Calculated properties

cubic PS3Y4 [No. 221]; r2SCAN meta-GGA; reflectance trough wavelength 480 nm; R_min at the reflectivity dip 8 %